Calculated properties

[r²SCAN + SOC] Sc2OSe2 (C2/m): undoped conductivity over relaxation time (900 K) = 0.0016 ×10¹⁸ per Ω m s
[r²SCAN + SOC] antimony(III) telluride (Sb2Te3) (P-3m1) (remark: The undoped crystal's own electrons and holes change the coefficient by 10 μV/K or more up to 10¹⁸ per cm³ at 300 K, up to 10¹⁹ at 600 K and up to 10²⁰ at 900 K, and the second set's often at heavier doping and lower temperature too. Those values hang on the gap, and on giving electrons and holes the same relaxation time. r2SCAN usually makes a gap too narrow. HSE06 gives these bands a gap of 0.16 eV): undoped conductivity over relaxation time (a, 300 K) = 0.28 ×10¹⁸ per Ω m s, undoped conductivity over relaxation time (a, 600 K) = 1.4 ×10¹⁸ per Ω m s, undoped conductivity over relaxation time (a, 900 K) = 4.0 ×10¹⁸ per Ω m s, undoped conductivity over relaxation time (c, 300 K) = 0.044 ×10¹⁸ per Ω m s, undoped conductivity over relaxation time (c, 600 K) = 0.34 ×10¹⁸ per Ω m s, undoped conductivity over relaxation time (c, 900 K) = 1.3 ×10¹⁸ per Ω m s
[HSE06 + SOC] Cd2OS (Cm): undoped conductivity over relaxation time (best conducting, 900 K) = 0.0067 ×10¹⁸ per Ω m s, undoped conductivity over relaxation time (second, 900 K) = 0.0051 ×10¹⁸ per Ω m s, undoped conductivity over relaxation time (third, 900 K) = 0.0048 ×10¹⁸ per Ω m s
[HSE06 + SOC] Hg2CdS3 (Cmc21): undoped conductivity over relaxation time (a, 600 K) = 0.00023 ×10¹⁸ per Ω m s, undoped conductivity over relaxation time (a, 900 K) = 0.012 ×10¹⁸ per Ω m s, undoped conductivity over relaxation time (b, 600 K) = 0.00024 ×10¹⁸ per Ω m s, undoped conductivity over relaxation time (b, 900 K) = 0.012 ×10¹⁸ per Ω m s, undoped conductivity over relaxation time (c, 600 K) = 0.00024 ×10¹⁸ per Ω m s, undoped conductivity over relaxation time (c, 900 K) = 0.012 ×10¹⁸ per Ω m s
[HSE06 + SOC] IrPTe (Pbca): undoped conductivity over relaxation time (900 K) = 0.00091 ×10¹⁸ per Ω m s
[HSE06 + SOC] CdSnAsP (I212121): undoped conductivity over relaxation time (600 K) = 0.0020 ×10¹⁸ per Ω m s, undoped conductivity over relaxation time (900 K) = 0.043 ×10¹⁸ per Ω m s
[r²SCAN + SOC] Mg3WN3 (Cmcm) (remark: The undoped crystal's own electrons and holes change the coefficient by 10 μV/K or more up to 10²⁰ per cm³ at 300 K, up to 10²⁰ at 600 K and up to 10²¹ at 900 K, and the second set's often at heavier doping and lower temperature too. Those values, of which some even have their sign reversed, hang on the overlap, and on giving electrons and holes the same relaxation time. r2SCAN can close a real gap): undoped conductivity over relaxation time (c, 300 K) = 310 ×10¹⁸ per Ω m s, undoped conductivity over relaxation time (c, 600 K) = 320 ×10¹⁸ per Ω m s, undoped conductivity over relaxation time (c, 900 K) = 320 ×10¹⁸ per Ω m s
[r²SCAN + SOC] Ag2MgSnTe4 (I-4) (remark: The undoped crystal's own electrons and holes change the coefficient by 10 μV/K or more up to 10¹⁸ per cm³ at 600 K and up to 10¹⁹ at 900 K, and the second set's often at heavier doping and lower temperature too. Those values, of which some even have their sign reversed, hang on the gap, and on giving electrons and holes the same relaxation time. r2SCAN usually makes a gap too narrow. HSE06 gives these bands a gap of 0.89 eV): undoped conductivity over relaxation time (300 K) = 5.2e-05 ×10¹⁸ per Ω m s, undoped conductivity over relaxation time (600 K) = 0.023 ×10¹⁸ per Ω m s, undoped conductivity over relaxation time (900 K) = 0.25 ×10¹⁸ per Ω m s